Calculated properties

MACE-MPA-0 (machine-learned potential) run on monoclinic Sc3ZrRu4 (space group No. 12) finished: volume of the conventional unit cell (Z = 4) = 539.6 Å³